{"formula": "Pt12AgSn3", "sg": "P4/mmm, #123", "xc": "r²SCAN", "N(E_F) including spin-orbit coupling [per eV per atom]": 0.58}
{"formula": "Y8Te4SeS3", "sg": "R-3m, #166", "xc": "r²SCAN+rVV10", "N(E_F) including spin-orbit coupling [per eV per atom]": 0.31}
{"formula": "Ba3Au2In3", "sg": "Cmcm, #63", "xc": "r²SCAN", "N(E_F) including spin-orbit coupling [per eV per atom]": 0.64}
{"formula": "PdCu6Sn", "sg": "P-6m2, #187", "xc": "r²SCAN", "N(E_F) including spin-orbit coupling [per eV per atom]": 0.26}
{"formula": "Ba6Au2NS", "sg": "P21/c", "xc": "r²SCAN+rVV10", "N(E_F) including spin-orbit coupling [per eV per atom]": 0.75}
{"formula": "K2UPuS4", "sg": "P2/m, #10", "xc": "r²SCAN+rVV10", "N(E_F) including spin-orbit coupling [per eV per atom]": 0.31}
{"formula": "Ca2Rh3PdSb4", "sg": "P-4m2, #115", "xc": "r²SCAN", "N(E_F) including spin-orbit coupling [per eV per atom]": 0.51}
{"formula": "BaSr2Au8Sn3", "sg": "C2/m, #12", "xc": "r²SCAN", "N(E_F) including spin-orbit coupling [per eV per atom]": 0.38}
{"formula": "Hf4PdCu", "sg": "Cmmm", "xc": "r²SCAN", "N(E_F) including spin-orbit coupling [per eV per atom]": 0.62}
{"formula": "V2FePt2", "sg": "C2/m", "xc": "r²SCAN", "N(E_F) including spin-orbit coupling [per eV per atom]": 0.89, "E_coh with spin-orbit coupling [eV per atom]": 5.25}
{"formula": "Mo2Rh9Ir", "sg": "P-1, #2", "xc": "r²SCAN", "N(E_F) including spin-orbit coupling [per eV per atom]": 0.96}